Calculated properties

CmSCl [P21/c] | r²SCAN+rVV10 | elastic tensor component C11: 67.5 GPa | elastic tensor component C12: 40.1 GPa | elastic tensor component C13: 23.9 GPa | elastic tensor component C22: 112 GPa | elastic tensor component C23: 39.4 GPa | elastic tensor component C33: 79.5 GPa
orthorhombic PtCu2AuZn4 [Pmm2] | DFT-r2SCAN | elastic tensor component C11: 228 GPa | elastic tensor component C12: 105 GPa | elastic tensor component C13: 104 GPa | elastic tensor component C22: 192 GPa | elastic tensor component C23: 136 GPa | elastic tensor component C33: 204 GPa